With LAK, we obtain for Heusler AlHfNi2 (Fm-3m) a unit cell volume of 229.3 Å³, a number of atoms in the cell of 16 and a volume per atom of 14.33 Å³.

Calculations on InPt4Ba (F-43m) with HSE12s+SOC yield a unit cell volume (Z = 4) of 466.9 Å³ and a volume per atom of 19.45 Å³.

With PET-MAD-S 1.6 (machine-learned potential), we obtain for In4Cu2Sr3 (C2/m) a unit cell volume (Z = 2) of 488.3 Å³.

Calculations on Rh3Pu (Pm-3m) with PET-OMat-S (machine-learned potential) yield a unit cell volume (Z = 1) of 65.61 Å³.

With HSE, we obtain for Mg3HgSe2Te2 (Amm2) a unit cell volume of 486.5 Å³ and a number of formula units Z of 2.

Calculations on Rb3SbO4 (Imm2) with SevenNet-l3i5+D3(BJ) (machine-learned potential) yield a unit cell volume of 380.3 Å³, a number of formula units Z of 2 and a volume per atom of 23.77 Å³.

With r²SCAN, we obtain for SrPd4B (P6/mmm) a unit cell volume of 199.8 Å³, a number of atoms in the cell of 12 and a volume per atom of 16.65 Å³.

With PET-OMAD-S (machine-learned potential), we obtain for Mg2SrAs2 (P-3m1) a unit cell volume of 122.7 Å³ and a number of atoms in the cell of 5.

Calculations on rock-salt KBr (Fm-3m) with rev-vdW-DF2 yield a unit cell volume of 283.5 Å³ and a number of formula units Z of 4.

With LDA, we obtain for CuCN2 (P63/mmc) a unit cell volume (Z = 2) of 76.06 Å³.

Calculations on Bi3S4 (R-3m) with r²SCAN yield a unit cell volume (hexagonal axes, 21 atoms) of 569.5 Å³ and a volume per atom of 27.12 Å³.

With PET-MAD-S 1.6 (machine-learned potential), we obtain for chalcopyrite AlAgSe2 (I-42d) a unit cell volume of 393.5 Å³ and a number of formula units Z of 4.

With r²SCAN, we obtain for BaCaAu2In2 (C2/m) a unit cell volume (12 atoms) of 330.9 Å³ and a volume per atom of 27.57 Å³.

With GGA-PBE, we obtain for YHf4OsAu4 (P4/m) a unit cell volume of 198.8 Å³ and a number of formula units Z of 1.

Calculations on Mo2Ta2CN3 (C2/m) with GGA-PBE yield a unit cell volume of 166.6 Å³ and a number of formula units Z of 2.

Calculations on MnCuZn6 (P4/mmm) with GGA-PBEsol (remark: doubtful: it relaxed to a cell whose proportions differ from the given one's by over 8%) yield a unit cell volume (8 atoms) of 104.8 Å³.